Calculations on monoclinic LiSeS7 (Cm, No. 8) with rVV10 yield an energy of formation of -0.27 eV/atom. With r²SCAN+SOC, we obtain for the point defect Cu_Ir^{0} in tetragonal IrAgCu6 (P4/mmm, No. 123) (32-atom cell, from the pure elements) a defect formation energy of -0.53 eV.